Formula & Symmetry & Theory & Result \\
\hline
CaNiGe2O6 & C2/c & r2SCAN+U & conventional cell volume 471.2 Å³; number of atoms in the cell 40; volume per atom 11.78 Å³ \\
orthorhombic PbCl2 & - & r2SCAN+rVV10 & volume of the conventional unit cell 309.5 Å³; number of formula units Z 4 \\